Simulation summary

At the r2SCAN meta-GGA level, Pb<sub>15</sub>Hg<sub>26</sub>Se<sub>11</sub> (P4/mmm) shows a net moment of 0.00 μB/formula unit.
According to r2SCAN meta-GGA, ZrIr3B2 (P6/mmm) has a net moment of 0.00 μB/formula unit.
According to r2SCAN meta-GGA, Ti<sub>3</sub>SrSiN<sub>2</sub> (P4/nmm) has a net moment of 0.00 μB/formula unit.
At the DFT-LDA level, ZrMnZn2Cu2 (Imm2) (remark: another spin order may be lower) shows a net moment of 2.75 μB/formula unit.
According to r2SCAN+rVV10, Ag<sub>4</sub>IBr<sub>3</sub> (Pm-3m) has a net moment of 0.00 μB/formula unit.
At the DFT (PBE) level, RbTaF6 (Cmcm) shows a net moment of 0.00 μB/formula unit.
According to r2SCAN+U, chromic fluoride (Cmcm) has a net moment of 0.00 μB/formula unit.
At the r2SCAN meta-GGA level, Cd<sub>3</sub>Pt<sub>2</sub>Ca<sub>12</sub> (I4/mmm) shows a net moment of 0.00 μB/formula unit.
According to r2SCAN meta-GGA, Be<sub>2</sub>PN<sub>3</sub> (Cmc2<sub>1</sub>) has a net moment of 0.00 μB/formula unit.
At the r2SCAN meta-GGA level, Zr4SnSi7 (P-1) shows a net moment of 0.00 μB/formula unit.
According to PBE+U, V<sub>2</sub>CuLiO<sub>4</sub> (Imma) (remark: another spin order may be lower) has a net moment of 0.52 μB/formula unit.
At the r2SCAN meta-GGA level, Mg2Rh2Al (I4/mmm) shows a net moment of 0.00 μB/formula unit.
At the r2SCAN+rVV10 level, Cs2Au2PaTe4 (C2/m) shows a net moment of 0.00 μB/formula unit.
According to MS2, chromium(III) tantalate (I4<sub>1</sub>md) has a net moment of 0.00 μB/formula unit.
According to r2SCAN+rVV10, AuCsTe (Pmma) has a net moment of 0.00 μB/formula unit.
At the vdW-DF-cx level, C<sub>6</sub>H<sub>12</sub>CuN<sub>2</sub>O<sub>8</sub> (P-1) shows a net moment of 1.00 μB/formula unit.